Simulation summary

At the r2SCAN meta-GGA level, LaIrGe₂ (No. 63) shows a unit cell volume (16 atoms) of 333.6 Å³.
According to MACE-MPA-0+D3(BJ) (machine-learned potential), CuSiAsS (R3m) has a cell volume (hexagonal axes, Z = 3) of 223.2 Å³.